Computed values

r2SCAN meta-GGA run on Ti₃RuOs₂ (P-3m1) finished: total magnetic moment per atom = 0.00 μB/atom
r²SCAN + SOC run on NaBaP (P-62m) finished: σ/τ (undoped, 600 K) = 2e-05 ×10¹⁸ per Ω m s, σ/τ (undoped, 900 K) = 0.0022 ×10¹⁸ per Ω m s
r2SCAN meta-GGA run on BaNiRhGe₂ (I-4m2) finished: hyperbolic bandwidth = 0.00 eV, interband ε2 averaged over 800–2500 nm = 25
r²SCAN with HSE06 band edges run on Zr₂N₂Se (P6₃/mmc), Al substituting for Zr (AlZr) finished: charge-state transition level (0/1-) referenced to the VBM = 0.01 eV, charge-state transition level (0/1-) under the CBM = 1.14 eV
r²SCAN+rVV10 shifted to the HSE06 gap run on Sn2PoS6 (P-31m) finished: real part of the refractive index at 589 nm with the electric field perpendicular to c = 3.60, refractive index for 589 nm light polarised parallel to the c-axis = 3.14
LC-ωPBE run on Ca₂BiIO₆ (R3) finished: lowest zone-center optical phonon frequency (negative if imaginary) = 96.69 cm^-1
DFT (PBEsol) run on D019 Fe₃Sn (P6₃/mmc), +1.2% equibiaxial strain in (0001) finished: lowest zone-center optical phonon frequency (negative if imaginary) = 103.6 cm^-1
r²SCAN+rVV10 run on Cs₂NbI₄Cl₂ (I4/mmm) finished: atomic volume = 39.0 Å3/atom
PET-OMAD-S (machine-learned potential) run on LaRu2B2 (I4/mmm) (remark: without LO-TO splitting) finished: highest-frequency Γ mode without LO–TO splitting = 556 cm^-1
r²SCAN+U+rVV10 shifted to the HSE06 gap run on MgCr₂F₁₂ (P-1) finished: computed onset–gap separation (E_onset − E_gap) = 0.08 eV, photon energy hν at the 10 per micron onset of direct absorption = 4.35 eV, α_direct at λ = 589 nm = 0.00 per μm, η_max of an ideal 0.5 μm thick solar cell (direct transitions only) = 6.0 %
r2SCAN meta-GGA run on Zr₆WGa₂ (P-62m) finished: bulk modulus B = 112 GPa
r2SCAN meta-GGA run on Nb₂MoO₈ (P1) finished: bulk modulus B = 140 GPa
r²SCAN+rVV10 run on C6H12N2O7P2 (P-1) finished: elastic shear modulus = 11.5 GPa, Young modulus = 30.4 GPa, Poisson ratio (ν) = 0.32, crystal density = 1.82 g cm⁻³, bulk modulus −V(∂P/∂V) = 26.4 GPa, universal anisotropy factor AU = 5.0
r2SCAN meta-GGA run on YFe₁₁Si (C2/m) finished: elastic constant C44 = 77.3 GPa, elastic constant C55 = 78.3 GPa, elastic constant C66 = 75.7 GPa, elastic constant C15 = 5.6 GPa, elastic constant C25 = 4.7 GPa, elastic constant C35 = -4.7 GPa
r²SCAN+rVV10 with HSE06 band edges run on Sr₂MgBiSb (Cmc2₁), O substituting for Bi (OBi) finished: charge-state transition level (1+/0) referenced to the VBM = 0.80 eV, charge-state transition level (1+/0) under the CBM = 0.38 eV, charge-state transition level (0/1-) referenced to the VBM = 1.16 eV, charge-state transition level (0/1-) under the CBM = 0.02 eV
r²SCAN+U run on NiPd2O5 (P-1) finished: crystal density = 7.04 g cm⁻³, decomposition energy ΔEd (compound minus competing phases) = 37 meV atom⁻¹
r2SCAN meta-GGA run on SrCaLa (P4/nmm) finished: atomic volume = 45.8 Å3/atom
r²SCAN+rVV10 run on Ta₁₂WO₃₃ (C2) finished: elastic shear modulus = 80 GPa, Young modulus = 210 GPa
r²SCAN+rVV10 with HSE06 band edges run on C₅H₅AgClN₃O₃ (P2₁2₁2), H vacancy (VH), 4c position, (x, y, z) = (0.26, 0.53, 0.7) finished: charge-state transition level (0/1-) referenced to the VBM = 1.81 eV, charge-state transition level (0/1-) under the CBM = 1.91 eV
r²SCAN+U run on BaVOF₄ (Fdd2) finished: total magnetic moment per atom = 0.14 μB/atom
r2SCAN meta-GGA run on lead(IV) sulfide (PbS₂) (I4/mcm) finished: Pb 6s electron count per atom (filled states) = 2.0, occupied Pb 6s band center relative to the valence band maximum = -7.96 eV, Pb 6p electron count per atom (filled states) = 1.5, S 3p electron count per atom (filled states) = 4.4, occupied S 3p band center relative to the valence band maximum = -3.80 eV
r²SCAN+rVV10 run on CdIn₄Sb₄Se (R3m) finished: mean onsite force constant of the cadmium atoms = 63 N/m, mean onsite force constant of the indium atoms = 119 N/m, mean onsite force constant of the antimony atoms = 135 N/m, mean onsite force constant of the selenium atoms = 90 N/m
HSE06 hybrid DFT run on ordered Cd₀.₅Zn₀.₅Se (R3m), N substituting for Se (NSe), 3a site at (0, 0, 0.62) finished: charge-state transition level (0/1-) referenced to the VBM = 0.09 eV, charge-state transition level (0/1-) under the CBM = 1.64 eV
HSE06 hybrid DFT run on monoclinic hafnium oxide (P2₁/c), N-Sn pair (NO–SnHf) (remark: some electrons of N_O–Sn_Hf(-3) may be the host's own) finished: metastable charge-state transition level (2-/3-) referenced to the VBM = 4.83 eV, metastable charge-state transition level (2-/3-) under the CBM = 0.86 eV
r2SCAN meta-GGA run on Pt₂FeAl (P4/mmm) finished: N(EF) = 0.34 per eV per atom
r2SCAN meta-GGA run on Eu₂Os₂B₂C (C2/m) finished: bulk modulus B = 94 GPa
r2SCAN meta-GGA run on Y₂Ir₃Ga (R-3m) (remark: metallic, and in good metals electrons carry most of the heat) finished: carrier thermal conductivity at 300 K according to the Wiedemann–Franz law = 20 W m⁻¹ K⁻¹, bulk/shear modulus ratio = 2.60, longitudinal elastic wave velocity (vl) = 4.55 km/s, transverse elastic wave velocity vt = 2.29 km/s, mean sound speed = 2.57 km/s, Debye temperature θD = 293 K, minimum lattice contribution to the thermal conductivity = 0.74 W m⁻¹ K⁻¹
HSE06 hybrid DFT run on AlNb₀.₁Ta₀.₉O₄ (C2/m), random alloy finished: computed Eg (with SOC) = 5.45 eV
r2SCAN meta-GGA run on Fe2TaSi (Cmcm) finished: electric field gradient Vzz at Si = 1.25 ×10²¹ V/m², (Vxx − Vyy)/Vzz at the Si site = 0.42
r2SCAN meta-GGA run on AuPb₃/SiGe(001) contact finished: interfacial energy σ = 0.72 J/m^2
HSE06 hybrid DFT run on NaDySe₂ (R-3m), Br substituting for Se (BrSe) (remark: 4f levels left out) finished: charge-state transition level (1+/0) referenced to the VBM = 2.58 eV, charge-state transition level (1+/0) under the CBM = 0.04 eV
r2SCAN meta-GGA run on Ba₂Ca₃Al₃Ge₄ (P-62m) finished: N(EF) = 0.66 per eV per atom